First-principles data

formula, space group, case, method, density of states within about 0.4 eV of the Fermi energy [states/eV per atom], elastic strain energy [meV atom⁻¹], average in-plane stress (σ_xx + σ_yy)/2 (tensile > 0) [GPa]
Ti2TaNbCo4Al4, "Cm, #8", "(001) biaxial strain, ε = -3%", DFT-PBEsol, 0.614, 20.98, -7.982